First-principles data

DFT (LDA) gives CoAg [P6₃/mmc] a volume of the conventional unit cell (Z = 2) of 52.95 Å³.

CAM-B3LYP predicts that tetragonal scheelite BiVO4 [I41/a] has a volume of the conventional unit cell (24 atoms) of 305.7 Å³ and a volume per atom of 12.74 Å³.

DFT-r2SCAN predicts that CMo₂ [P3̄m1] has a volume of the conventional unit cell of 37.45 Å³ and a number of formula units Z of 1.

PBE+D3(BJ) predicts that In₂GaSe₃ [P1] has a volume of the conventional unit cell (12 atoms) of 331.5 Å³.

DFT-PBEsol gives BaFCl [P4/nmm] a volume of the conventional unit cell of 135.2 Å³, a number of atoms in the cell of 6 and a volume per atom of 22.53 Å³.

SevenNet-0 (machine-learned potential) predicts that Sb [P4/mmm] has a volume of the conventional unit cell of 29.99 Å³, a number of atoms in the cell of 1 and a volume per atom of 29.99 Å³.

r²SCAN+rVV10 predicts that MoSnTe4 [Cmc21] has a volume of the conventional unit cell (24 atoms) of 707.8 Å³.

DFT-HSE06 gives AgInGeSe₄ [I4̄] a volume of the conventional unit cell of 378.0 Å³ and a number of formula units Z of 2.

DFT-PBEsol gives LiAgCuTaTe₄ [P222] (remark: doubtful) a volume of the conventional unit cell (Z = 1) of 238.2 Å³.

DFT-HSE06 gives Zn2SbTe [Amm2] a volume of the conventional unit cell (8 atoms) of 192.5 Å³ and a volume per atom of 24.07 Å³.

DFT (LDA) predicts that HgBi₂TiO₆ [P4mm] has a volume of the conventional unit cell (Z = 1) of 144.1 Å³ and a volume per atom of 14.41 Å³.

r²SCAN+rVV10 gives K₄Br₃Cl [Pm3̄m] a volume of the conventional unit cell of 271.0 Å³ and a number of formula units Z of 1.